DFT results

With PBE, we obtain for Cs6PdPt2 (Cmcm) a total magnetic moment of 0.00 μB/formula unit.
With r²SCAN, we obtain for I14 Mn2 W2 Zr1 (P1) a total magnetic moment of 0.00 μB/formula unit.
With LDA, we obtain for NiSiF6 (P4/mmm) (remark: another spin order may be lower) a total magnetic moment of 1.16 μB/formula unit.
Calculations on Au2 Ba1 Se4 V1 (I222) with PBEsol (remark: other calculations of this phase find no net moment) yield a total magnetic moment of 1.01 μB/formula unit.
Calculations on Cu4 Ge4 Zr3 (Immm) with r²SCAN yield a total magnetic moment of 0.00 μB/formula unit.
With HSE06, we obtain for CdZnGe2P4 (I-4) a total magnetic moment of 0.00 μB/formula unit.
Calculations on Hf2 N1 Zr1 (P63/mmc) with r²SCAN yield a total magnetic moment of 0.00 μB/formula unit.
Calculations on Co1 Cu1 Ni2 (I-4m2) with MS2 (remark: another spin order may be lower) yield a total magnetic moment of 2.89 μB/formula unit.